| crystal | symmetry | method | result |
|---|---|---|---|
| Tl2Sc2PaSe6 | C2/m | r2SCAN+rVV10 | average volume of thallium atoms by Bader partitioning 31.6 Å3; average volume of scandium atoms by Bader partitioning 10.9 Å3; average volume of protactinium atoms by Bader partitioning 21.0 Å3; average volume of selenium atoms by Bader partitioning 34.4 Å3 |
| RbCaCoH6 | F-43m | DFT-r2SCAN | average volume of rubidium atoms by Bader partitioning 22.1 Å3; average volume of calcium atoms by Bader partitioning 15.3 Å3; average volume of cobalt atoms by Bader partitioning 11.2 Å3; average volume of hydrogen atoms by Bader partitioning 9.7 Å3 |
| K3TaO4 | Fmm2 | DFT-r2SCAN | average volume of potassium atoms by Bader partitioning 20.2 Å3; average volume of tantalum atoms by Bader partitioning 11.9 Å3; average volume of oxygen atoms by Bader partitioning 19.2 Å3 |
| Rb3AuBrCl | P2_1/m | r2SCAN+rVV10 | average volume of rubidium atoms by Bader partitioning 29.4 Å3; average volume of gold atoms by Bader partitioning 52.4 Å3; average volume of bromine atoms by Bader partitioning 47.0 Å3; average volume of chlorine atoms by Bader partitioning 40.6 Å3 |